| formula | space group | system | theory | resistivity at 600 K by DMFT [μΩ cm] | Seebeck coefficient at 600 K by DMFT [μV/K] |
|---|---|---|---|---|---|
| Fe3Si | Fm-3m | - | r2SCAN+DMFT at 600 K with a fixed double counting, paramagnetic, with an assumed rate for phonons | 168 | -16.2 |
| Ho3MnNi4Sb4 | P-43m | double counting: fixed, bands: r2scan, kelvin: 600 | r2SCAN+DMFT at 600 K with a fixed double counting, paramagnetic, with an assumed rate for phonons | 230 | 0.0 |